DFT results

[r2SCAN+SOC] PtZn (P4/nmm, #129): mean density of states in a window of roughly ±0.2 eV centred on E_F = 0.380 states/eV per atom, average v_F = 6.433 10⁵ m/s
[r2SCAN+rVV10] melt-quenched amorphous Si0.5La0.33Ti0.17Ox (remark: a learned potential made the glass; this method failed its lab check; its conductivities tend to be low): thermal conductivity (Allen-Feldman, 600 K) = 0.800 W/mK
[r2SCAN meta-GGA] Sc3Ag2In (P4/mmm): mean density of states in a window of roughly ±0.2 eV centred on E_F = 0.716 states/eV per atom, modulus of rigidity (Hill average) = 36.95 GPa, E_VRH = 96.58 GPa, C11 = 113.8 GPa, C12 = 64.73 GPa, C13 = 71.90 GPa
[r2SCAN meta-GGA] stannite Cu2HgSnSe4 (I-42m, #121): formation energy from the elements = -0.33 eV atom⁻¹
[r2SCAN+rVV10] Hg4Te3Se (Pmn21): formation energy from the elements = -0.17 eV atom⁻¹
[r2SCAN meta-GGA] NbPdAuZn (P4mm, #99): Re ε_r at 633 nm wavelength = -9.6, ε_2 at 633 nm = 17
[r2SCAN+U] CeGdAl2O6 (Imm2): V/N = 10.6 Å^3/atom
[r2SCAN meta-GGA] LiTaRuSn (F-43m): lattice parameter a = 6.297 Å, theoretical density = 10.84 g cm⁻³, mean NN distance = 2.727 Å